| Formula | Space group | System | Method | Lattice specific heat at 298 K in the harmonic approximation (r2SCAN) [J/(mol K)] |
|---|---|---|---|---|
| RuNiSb2 | P21/m | element: Sb | r²SCAN+rVV10, harmonic, at constant volume | 94.8 |
| Be2NiCo | Fm-3m | - | r²SCAN, harmonic, at constant volume | 75.6 |
| BeZnGe2N4 | Pc | element: Ge | r²SCAN+rVV10, harmonic, at constant volume | 128.8 |
| Sn2CuCoHf2 | P-4m2 | element: Sn | r²SCAN, harmonic, at constant volume | 141.6 |